Simulation summary

monoclinic Ag2HfGeO5 (P2_1/c) by r2SCAN meta-GGA => net magnetic moment 0.00 μB per formula unit
ScTi8N11 (P-1) by r2SCAN meta-GGA => net magnetic moment 0.00 μB per formula unit
wurtz-stannite Cu2MgSiSe4 by r2SCAN meta-GGA => net magnetic moment 0.00 μB per formula unit
tetragonal TmB2C2 (P4/mbm) by r2SCAN meta-GGA (remark: 4f moments left out) => net magnetic moment 0.00 μB per formula unit
orthorhombic Cu2FeGeSe4 (Pmn2_1) by r2SCAN meta-GGA (remark: not the ground state) => net magnetic moment 3.99 μB per formula unit
rhombohedral HoLuO3 (R32) by optB86b-vdW (remark: 4f moments left out) => net magnetic moment 0.00 μB per formula unit
cubic FeIr2Ge (Fm-3m) by DFT-LDA (remark: another spin order may be lower) => net magnetic moment 3.41 μB per formula unit
rhombohedral Ge2P2S6 (R-3) by r²SCAN+rVV10 => net magnetic moment 0.00 μB per formula unit